Ga2Ir4Na in P42/mnm by DFT-r2SCAN => volume of the unit cell (Z = 2) 227.6 Å³
RbNaCuP in P21/m by DFT-HSE06 => volume of the unit cell (8 atoms) 213.0 Å³, volume per atom 26.63 Å³